Simulation summary

Within r²SCAN + SOC, holes in berlinite (AlPO4) [P3121] (remark: The holes are so heavy that they may hop rather than move in bands, which the calculation assumes) is found to have a Seebeck coefficient at 300 K (doping 1e+18 per cm³) of 780 μV/K, a Seebeck coefficient at 300 K (doping 1e+19 per cm³) of 582 μV/K, a Seebeck coefficient at 300 K (doping 1e+20 per cm³) of 384 μV/K and a Seebeck coefficient at 300 K (doping 1e+21 per cm³) of 186 μV/K.
NbOBr₃ [#113] was studied in r²SCAN+rVV10, where its isochoric specific heat at 298 K equals 0.323 J/(g K).
Within r²SCAN, ZnGa2S4 [I-42m] is found to have an electron mass (in the ab plane) of 0.23 m_e and an electron mass (along c) of 0.28 m_e.
Within GGA-PBEsol, Te substituting for Br (5-fold site) in CsBeBr3 [C2/m] (1 in 24) is found to have a net spin moment of the cell of 1 μB and a largest spin moment on one atom of 0.347 μB.